Simulation summary

Au$_{11}$GaSr [C2/m, #12] by r2SCAN => bulk modulus K 114 GPa